First-principles data

B2F10HYb (space group P2_1/m, monoclinic)
functional: DFT-r2SCAN
magnitude of the VBM offset between spin channels: 0.73 eV